Computed values

Cd<sub>2</sub>ZnTe<sub>3</sub> (space group I-4m2, #119)
functional: DFT (PBEsol)
unit cell volume (Z = 2): 384.6 Å³
volume per atom: 32.05 Å³

NaBaCu (space group P-3m1)
functional: DFT (r2SCAN)
volume of the unit cell: 232.3 Å³
number of formula units Z: 2
volume per atom: 38.72 Å³

CdZnO2 (space group Pc)
functional: DFT (r2SCAN)
unit cell volume: 100.7 Å³
number of atoms in the cell: 8
volume per atom: 12.59 Å³

Sc<sub>3</sub>AlN<sub>4</sub> (space group Pm-3m, #221)
functional: DFT (r2SCAN)
unit-cell volume: 86.44 Å³
number of formula units Z: 1
volume per atom: 10.80 Å³

Ta<sub>2</sub>AuAl (space group P4/mmm, #123)
functional: DFT (r2SCAN)
cell volume V (Z = 1): 67.15 Å³

SrInN (space group P4/nmm, #129)
functional: r²SCAN+rVV10
cell volume V (6 atoms): 123.2 Å³

As<sub>2</sub>O<sub>2</sub>Se (space group I4/mmm, #139)
functional: MS2
cell volume: 139.7 Å³
number of atoms in the cell: 10

Pb<sub>4</sub>(BO<sub>3</sub>)<sub>2</sub>(SO<sub>4</sub>) (space group P2<sub>1</sub>/c, #14)
functional: revPBE
conventional cell volume (68 atoms): 1121 Å³

RuAl<sub>2</sub> (space group Fm-3m, #225)
functional: SevenNet-l3i5 (machine-learned potential)
volume of the conventional unit cell: 205.2 Å³
number of atoms in the cell: 12

LiZn<sub>2</sub>ScO<sub>4</sub> (space group Aem2, #39)
functional: MACE-MPA-0 (machine-learned potential)
unit cell volume (Z = 4): 399.1 Å³

TaNb<sub>3</sub>Pd<sub>2</sub>Si<sub>4</sub> (space group Cm, #8)
functional: DFT (r2SCAN)
unit cell volume (20 atoms): 303.1 Å³

Ni<sub>2</sub>CrP<sub>2</sub>O<sub>9</sub> (space group Iba2, #45)
functional: PBE+U
cell volume V (Z = 4): 717.9 Å³
volume per atom: 12.82 Å³

Ba3Ga2N4 (space group Pnna)
functional: hybrid DFT (HSE06)
cell volume: 652.3 Å³
number of atoms in the cell: 36

LuTa<sub>3</sub>O<sub>9</sub> (space group P2<sub>1</sub>/m, #11)
functional: DFT (r2SCAN)
unit cell volume: 315.6 Å³
number of formula units Z: 2

Y3NiAl3Ge2 (space group P-62m)
functional: DFT (r2SCAN)
unit cell volume (Z = 1): 173.4 Å³

ICl<sub>3</sub> (iodine(III) chloride) (space group P-1, #2)
functional: r²SCAN+D3(BJ)
volume of the unit cell (8 atoms): 238.6 Å³
volume per atom: 29.83 Å³

MoMnSb<sub>2</sub> (space group Cm, #8)
functional: r²SCAN+rVV10
cell volume: 3161 Å³
number of atoms in the cell: 144

zinc aluminate spinel
functional: SevenNet-l3i5 (machine-learned potential)
unit cell volume (56 atoms): 546.8 Å³

V<sub>3</sub>Au<sub>2</sub>Zn (space group I-42d, #122)
functional: DFT (PBE)
volume of the conventional unit cell: 803.0 Å³
number of formula units Z: 8

InGaN<sub>2</sub> (space group P3m1, #156)
functional: GFN1-xTB (tight binding)
conventional cell volume: 59.91 Å³
number of atoms in the cell: 4

NbSi<sub>2</sub> (niobium disilicide) (space group Cmcm, #63)
functional: DFT (r2SCAN)
conventional cell volume (Z = 4): 180.1 Å³
volume per atom: 15.01 Å³

Ba<sub>2</sub>Sr<sub>3</sub>O<sub>5</sub> (space group R-3m, #166)
functional: DFT (r2SCAN)
unit cell volume (hexagonal axes): 562.2 Å³
number of formula units Z: 3
volume per atom: 18.74 Å³

Lu<sub>4</sub>Zr<sub>2</sub>MnCo<sub>9</sub>Si<sub>2</sub> (space group P-3m1, #164)
functional: DFT (r2SCAN)
conventional cell volume: 261.5 Å³
number of formula units Z: 1

Al<sub>2</sub>Ga<sub>3</sub>N<sub>4</sub>P (space group Imm2, #44)
functional: DFT (PBEsol)
unit cell volume: 250.4 Å³
number of formula units Z: 2

Pt<sub>2</sub>InP (space group Pmn2<sub>1</sub>, #31)
functional: rev-vdW-DF2
unit cell volume: 139.5 Å³
number of formula units Z: 2

Au<sub>6</sub>PbBi (space group Pmm2, #25)
functional: DFT (r2SCAN)
volume of the conventional unit cell: 169.0 Å³
number of formula units Z: 1

Nb3ReS4Se4 (space group P3m1, no. 156)
functional: rev-vdW-DF2
volume of the conventional unit cell: 246.8 Å³
number of atoms in the cell: 12

Zn<sub>2</sub>SSe (space group R3m, #160)
functional: PET-OMat-S (machine-learned potential)
conventional cell volume (hexagonal axes): 262.6 Å³
number of formula units Z: 3
volume per atom: 21.88 Å³

WReS<sub>3</sub>Se (space group P3m1, #156)
functional: PBE+D3(BJ)
unit cell volume: 213.5 Å³
number of atoms in the cell: 12

α-moly disilicide (space group I4/mmm, #139)
functional: r²SCANh
unit cell volume (Z = 2): 79.50 Å³
volume per atom: 13.25 Å³

PbZnF6 (space group R-3)
functional: DFT (r2SCAN)
conventional cell volume (hexagonal axes): 331.4 Å³
number of formula units Z: 3

Sr<sub>3</sub>Zr<sub>2</sub>O<sub>7</sub> (space group I4/mmm, #139)
functional: r²SCAN+rVV10
volume of the unit cell: 355.9 Å³
number of formula units Z: 2
volume per atom: 14.83 Å³